r²SCAN run on orthorhombic Sr₇In₃O₂ (strontium indium oxide) in Cmmm, orthorhombic, uniaxially strained by +1% along [100] finished: maximum first-shell bond length around indium = 3.788 Å, mean ε_trans = -0.279 %